| formula | space group | method | remark | result |
|---|---|---|---|---|
| Li5BCH2 | P-6m2 | r²SCAN | - | unit-cell volume 89.91 Å³; number of formula units Z 1; volume per atom 9.990 Å³ |
| magnesium pyrovanadate (Mg2V2O7) | C2/m | PBEsol | - | unit-cell volume (22 atoms) 264.6 Å³; volume per atom 12.03 Å³ |
| LuCoSi | P63/mmc | r²SCAN | - | unit-cell volume (Z = 2) 96.84 Å³ |
| Fe3Co4Pt5 | Pmmm | MACE-MPA-0 (machine-learned potential) | - | unit-cell volume (12 atoms) 161.3 Å³; volume per atom 13.44 Å³ |
| YRuGe2 | P2_1/m | r²SCAN | - | unit-cell volume 154.2 Å³; number of formula units Z 2; volume per atom 19.28 Å³ |
| HfZrSe4 | P4/nbm | PBE | - | unit-cell volume 288.9 Å³; number of formula units Z 2 |
| Zr2Co | I4/mcm | PET-OMat (a learned potential that was trained on PBE), at its own relaxed structure and not DFT's | - | unit-cell volume 222.0 Å³; number of atoms in the cell 12 |
| InAu2Sb3 | Imm2 | PBEsol | - | unit-cell volume (12 atoms) 327.9 Å³ |
| Pt5InSi | P4/mmm | r²SCAN | - | unit-cell volume (7 atoms) 111.2 Å³ |
| alpha-elemental chromium | - | optB86b-vdW | - | unit-cell volume (2 atoms) 22.88 Å³ |
| tetragonal perovskite strontium hafnium oxide | - | PBE | - | unit-cell volume (20 atoms) 279.8 Å³ |
| In3Al2Sb5 | I-4m2 | HSE06 | - | unit-cell volume 653.2 Å³; number of formula units Z 2 |
| BaPt5 | P6/mmm | PET-OMat-S (machine-learned potential) | - | unit-cell volume (Z = 1) 119.2 Å³; volume per atom 19.87 Å³ |
| Sr2PbTiO6 | P4mm | SevenNet-0 (machine-learned potential) | doubtful: it relaxed to a cell whose proportions differ from the given one's by over 8% | unit-cell volume (Z = 1) 153.5 Å³ |
| U2N2Te | I4/mmm | r²SCAN | - | unit-cell volume (10 atoms) 194.9 Å³ |
| sulfate of potash (K2SO4) | Pnma | rev-vdW-DF2 | - | unit-cell volume (28 atoms) 430.1 Å³ |
| NiPd6InTe | I4/mmm | PBEsol | - | unit-cell volume (36 atoms) 564.8 Å³; volume per atom 15.69 Å³ |
| MgSnP2 | R3m | LDA+SOC | - | unit-cell volume (hexagonal axes) 293.3 Å³; number of atoms in the cell 12 |
| AuAl2Te4 | P-3m1 | r2SCAN+rVV10 | - | unit-cell volume (Z = 1) 212.7 Å³ |
| Mg3Pd2Ag3 | P-62m | AM05 | - | unit-cell volume 134.6 Å³; number of formula units Z 1 |
| wurtzite SiGe | P6_3mc | LDA | - | unit-cell volume 82.28 Å³; number of formula units Z 2 |
| SrLaRu2O6 | Pmn2_1 | r²SCAN | - | unit-cell volume (Z = 2) 246.0 Å³ |
| B2Al2NP3 | C2 | HSE06 | - | unit-cell volume (Z = 2) 211.5 Å³ |
| Hg2Zn2S3Se | P3m1 | Stillinger-Weber (force field) | - | unit-cell volume (8 atoms) 183.2 Å³ |
| Sc6Co4NiPd | I4/mmm | PET-OMat-S (machine-learned potential) | - | unit-cell volume (Z = 2) 381.0 Å³ |
| Ba2PCl | R-3m | PBEsol | - | unit-cell volume (hexagonal axes, Z = 3) 410.1 Å³ |
| antifluorite Rb2O | Fm-3m | r2SCAN+rVV10 | - | unit-cell volume 299.6 Å³; number of atoms in the cell 12; volume per atom 24.97 Å³ |
| zinc-blende magnesium selenide | - | MACE-MPA-0+D3(BJ) (machine-learned potential) | - | unit-cell volume (8 atoms) 208.8 Å³ |
| Y2Ag5PtP2 | Fmm2 | PBEsol | - | unit-cell volume 745.1 Å³; number of atoms in the cell 40 |
| SrAu4Ag | F-43m | BLYP | - | unit-cell volume (24 atoms) 548.2 Å³; volume per atom 22.84 Å³ |
| Rb3BiPu2O9 | C2 | r2SCAN+U | - | unit-cell volume 509.4 Å³; number of formula units Z 2; volume per atom 16.98 Å³ |
| Ge5Te4S | Imm2 | r2SCAN+rVV10 | - | unit-cell volume 516.8 Å³; number of atoms in the cell 20; volume per atom 25.84 Å³ |